DFT results

With r2SCAN+rVV10, we obtain for hexagonal molybdenum diselenide (0001) grown on antifluorite sodium oxide (111) an ideal work of separation of 0.340 J/m2, a shortest nearest-neighbor distance across the interface of 3.04 angstrom and an interface dipole barrier of 1.26 eV.